Simulation summary

At the PBEsol+DMFT level, tetragonal CrCo₅ (P4/mmm, tetragonal) shows a coefficient of the T-linear term in the electronic heat capacity of 59.256 mJ/(mol K²).

At the PBEsol+DMFT level, tetragonal Ru₅InAl₄ (P4/mmm, tetragonal) (on the lattice of Fe5InAl4) shows a coefficient of the T-linear term in the electronic heat capacity of 20.42 mJ/(mol K²).

At the PBEsol+DMFT level, D019 WCo₃ (-3% biaxial strain in the (0001) plane) shows a coefficient of the T-linear term in the electronic heat capacity of 17.420 mJ/(mol K²).

At the PBEsol+DMFT level, V4Nb2MoWTe16 (Amm2) shows a coefficient of the T-linear term in the electronic heat capacity of 114.98 mJ/(mol K²).

At the PBEsol+DMFT level, monoclinic NbFeIrNi (P2/m, monoclinic) shows a coefficient of the T-linear term in the electronic heat capacity of 24.752 mJ/(mol K²).

At the PBEsol+DMFT level, orthorhombic MoSi₂ (Cmcm, orthorhombic) shows a coefficient of the T-linear term in the electronic heat capacity of 2.838 mJ/(mol K²). When MoSi2 (I4/mmm) is measured, the Sommerfeld coefficient is 0.57 mJ/(mol K²) (low-temperature specific heat).

At the PBEsol+DMFT level, tetragonal Ni₄PdAl₃ (P4/mmm, tetragonal) shows a coefficient of the T-linear term in the electronic heat capacity of 12.688 mJ/(mol K²).

According to PBEsol+DMFT, hexagonal MoVSe₄ (P6̄m2, hexagonal) has a coefficient of the T-linear term in the electronic heat capacity of 15.588 mJ/(mol K²).